According to r2SCAN+rVV10, amorphous Ge–Si–Se (46 at.% Ge, 17 at.% Si and 37 at.% Se) (remark: a learned potential made the glass; this method failed its lab check; its conductivities tend to be low) has a κ at room temperature in the Allen-Feldman model of 0.233 W/(m·K) and an α(300 K) of 0.155 mm²/s.
According to r2SCAN+rVV10, amorphous HfYOx (Hf:Y = 70:30) (remark: a learned potential made the glass; this method failed its lab check; its conductivities tend to be low) has a κ at room temperature in the Allen-Feldman model of 0.855 W/(m·K) and an α(300 K) of 0.344 mm²/s.